[r2SCAN+rVV10] Pb2TeSe (R-3m): unit cell volume (hexagonal axes) = 377.4 Å³, number of atoms in the cell = 12
[SCAN] Sc2CuSi2 (P4/mbm): unit cell volume (Z = 2) = 163.8 Å³
[r²SCAN] AuAgSr4N2 (Amm2): unit cell volume = 381.0 Å³, number of formula units Z = 2
[r²SCAN] AlGaIr2Co2Hf2 (P-4m2): unit cell volume = 118.8 Å³, number of formula units Z = 1, volume per atom = 14.85 Å³
[r²SCAN] NiLaSi (P4/nmm): unit cell volume (6 atoms) = 121.1 Å³, volume per atom = 20.18 Å³
[PBEsol] Ga7P2As3Sb2 (R3m): unit cell volume (hexagonal axes) = 988.1 Å³, number of atoms in the cell = 42
[rev-vdW-DF2] SnAs2S (Pmn21): unit cell volume = 190.6 Å³, number of atoms in the cell = 8
[HSE06] ZnThSiO (P4/nmm): unit cell volume (8 atoms) = 136.2 Å³